Computed values

Within r2SCAN meta-GGA, Ni2ZnGe (Fm-3m) is found to have a superconducting gap parameter Δ of 0.27 meV, a relative spread of the superconducting gap of 110 %, a London magnetic penetration depth of 36 nm, a superconducting coherence length of 340 nm, a Sommerfeld constant γ including the electron-phonon factor (1 + λ) of 6.7 mJ/(K² mol of formula units) and a total DOS at the Fermi level (both spins) of 0.44 per eV per atom.
cubic AuInZr6 (Pm-3) was studied in r2SCAN meta-GGA, where its superconducting gap parameter Δ equals 0.088 meV, its London magnetic penetration depth equals 74 nm, its superconducting coherence length equals 510 nm, its Sommerfeld constant γ including the electron-phonon factor (1 + λ) equals 24 mJ/(K² mol of formula units), its total DOS at the Fermi level (both spins) equals 0.87 per eV per atom and its plasma frequency ω_p equals 3.2 eV.